Calculations on a film of cubic KCl(100) on pyrochlore Gd2Ti2O7(100) with r²SCAN+rVV10 yield a work of separation of 0.529 J/m², a shortest distance across of 2.50 Å and an interface dipole of -0.622 eV.

Calculations on a film of cubic BN(110) on tetragonal CuBSe2(101) with r²SCAN+rVV10 yield a work of separation of 0.472 J/m², a shortest distance across of 2.00 Å and an interface dipole of -0.131 eV.

With r²SCAN+rVV10, we obtain for a film of tetragonal Hf2Ge(211) on orthorhombic Co2Si(101) a work of separation of 4.39 J/m², a shortest distance across of 2.22 Å and a contact potential of -0.67 eV.

Calculations on Pm-3m ScF3(110) on R-3m LaSb5O12(10-14) with r²SCAN+rVV10 yield a work of separation of 0.860 J/m², a shortest distance across of 2.01 Å and an interface dipole of 1.56 eV.

With r²SCAN+rVV10, we obtain for a film of cubic InP(110) on post-perovskite CaPtO3(110) a work of separation of 2.21 J/m², a shortest distance across of 1.63 Å and an interface dipole of -1.40 eV.

Calculations on a film of face-centered cubic Ag(110) on cubic CoAl(110), fit 2 with r²SCAN+rVV10 yield a work of separation of 2.48 J/m², a shortest distance across of 2.57 Å and a contact potential of -0.713 eV.

With r²SCAN+rVV10, we obtain for Sn(100) on YSi(111) (CrB structure) (remark: this method failed its lab check) a work of separation of 1.54 J/m², a work of adhesion (at most twice the metal's surface energy) of 1.19 J/m² and a contact angle of 0 degrees.

Calculations on a film of tetragonal CrO2(110) on marcasite-type CuSe2(010) with r²SCAN+rVV10 yield a work of separation of 0.870 J/m², a shortest distance across of 1.74 Å and a contact potential of 0.968 eV.

Calculations on a film of cubic GaP(110) on hexagonal AlN(11-20) with r²SCAN+rVV10 yield a work of separation of 1.21 J/m², a shortest distance across of 1.82 Å and an interface dipole of 0.99 eV.

With r²SCAN+rVV10, we obtain for a film of tetragonal AgYTe2(101) on tetragonal BaMoO4(101) a work of separation of 0.38 J/m², a shortest distance across of 2.15 Å and an interface dipole of 1.51 eV.

With r²SCAN+rVV10, we obtain for a film of monoclinic CuAl(11-2) on hexagonal NiAs(10-10) a work of separation of 1.99 J/m², a shortest distance across of 2.39 Å and a contact potential of -0.708 eV.

With r²SCAN+rVV10, we obtain for Fm-3m Al(100) on P4/nmm BiOI(001) (remark: this method failed a lab check: work of separation) a work of separation of 0.265 J/m².

Calculations on a film of orthorhombic GaO2H(100) on tetragonal SnO2(110) with r²SCAN+rVV10 yield a work of separation of 1.01 J/m², a shortest distance across of 0.997 Å and an interface dipole of -0.294 eV.

With r²SCAN+rVV10, we obtain for a film of cubic RbAu(110) on orthorhombic ZnGeN2(010) a work of separation of 0.89 J/m², a shortest distance across of 2.22 Å and an interface dipole of -2.68 eV.

Calculations on a film of cubic Mg3NF3(100) on InSe(0001) [P63/mmc] with r²SCAN+rVV10 yield a work of separation of 0.295 J/m², a shortest distance across of 3.17 Å and an interface dipole of -0.326 eV.

With r²SCAN+rVV10, we obtain for P63/mmc Tb(10-11) on Ccce AuSn4(001) a work of separation of 2.59 J/m², a shortest distance across of 2.87 Å and a contact potential of -1.11 eV.

With r²SCAN+rVV10, we obtain for a film of TiO2(100) [P42/mnm] on orthorhombic FeSe2(001) a work of separation of 0.375 J/m², a shortest distance across of 2.10 Å and an interface dipole of 0.531 eV.

Calculations on a film of α-Ta(110) on tetragonal Cu2CdGeSe4(001) with r²SCAN+rVV10 (remark: this method failed a lab check: work of separation) yield a work of separation of 2.89 J/m².

With r²SCAN+rVV10, we obtain for Pnma SrRuO3(010) on I41/amd TiO2(112) (remark: this method failed a lab check: work of separation) a work of separation of 1.59 J/m².

With r²SCAN+rVV10, we obtain for a film of cubic BaNbO3(100) on β-Mo2N(100), fit 2 a work of separation of 3.40 J/m², a shortest distance across of 2.10 Å and a contact potential of -1.54 eV.

With r²SCAN+rVV10, we obtain for a film of cubic AlAs(110) on tetragonal AlInP2(100) [zincblende (110)], fit 2 a work of separation of 2.11 J/m², a shortest distance across of 2.36 Å and an interface dipole of -0.08 eV.

With r²SCAN+rVV10, we obtain for a film of hexagonal SrAgP(10-12) on tetragonal Si3Ge(210) [diamond structure (310)] a work of separation of 1.51 J/m², a shortest distance across of 2.26 Å and an interface dipole of -1.77 eV.

With r²SCAN+rVV10, we obtain for P42/mnm MgF2(100) on F-43m GaP(110) a work of separation of 0.50 J/m², a shortest distance across of 1.95 Å and an interface dipole of -0.53 eV.

Calculations on a film of monoclinic LuNbO4(110) on tetragonal ZnF2(100) with r²SCAN+rVV10 yield a work of separation of 1.25 J/m², a shortest distance across of 1.94 Å and an interface dipole of -1.45 eV.

With r²SCAN+rVV10, we obtain for a film of hexagonal Zr5Si3(0001) on hexagonal CdS(10-10) (remark: this method failed a lab check: work of separation) a work of separation of 2.54 J/m².

With r²SCAN+rVV10, we obtain for a film of orthorhombic Ta3N5(110) on tetragonal SnO(001) a work of separation of 0.542 J/m², a shortest distance across of 2.95 Å and an interface dipole of 0.631 eV.

Calculations on Ru(0001) on a Pt2Si(101) substrate with r²SCAN+rVV10 yield a work of separation of 3.59 J/m², a work of adhesion (at most twice the metal's surface energy) of 3.59 J/m², a contact angle of 84 degrees and a spacing of 2.03 Å.

With r²SCAN+rVV10, we obtain for Pbcn MgTe2O5(010) on C2/c SrGeO3(11-1) a work of separation of 0.91 J/m², a shortest distance across of 1.95 Å and an interface dipole of -0.11 eV.

Calculations on a film of orthorhombic Al4CO4(110) on chalcopyrite CuBS2(103) with r²SCAN+rVV10 yield a work of separation of 0.729 J/m², a shortest distance across of 1.44 Å and an interface dipole of -0.245 eV.

Calculations on a film of ferroelectric orthorhombic ZrO2(100) on cubic KCl(100) with r²SCAN+rVV10 yield a work of separation of 0.311 J/m², a shortest distance across of 2.63 Å and an interface dipole of 0.728 eV.

With r²SCAN+rVV10, we obtain for a film of tetragonal Ta3B2(100) on cubic LaPd3(111) a work of separation of 3.29 J/m², a shortest distance across of 2.19 Å and a contact potential of 0.532 eV.

Calculations on Ce(001) on a Ta2C(01−12) substrate with r²SCAN+rVV10 yield a work of separation of 3.38 J/m², a work of adhesion (at most twice the metal's surface energy) of 2.92 J/m², a contact angle of 0 degrees and a spacing of 1.90 Å.